DFT results

Compound, Space group, Functional, Result
Ti2SeS, Imm2, GFN1-xTB (tight binding), volume of the unit cell 133.5 Å³; number of formula units Z 2
K5AgSe3, P-62m, SevenNet-l3i5 (machine-learned potential), volume of the conventional unit cell 333.8 Å³; number of formula units Z 1; volume per atom 37.09 Å³
BaLu2Se4, P2/m, HSEsol, unit-cell volume 212.3 Å³; number of formula units Z 1; volume per atom 30.33 Å³
EuCuSeF, P4/nmm, SevenNet-0 (machine-learned potential), cell volume V (8 atoms) 144.7 Å³; volume per atom 18.09 Å³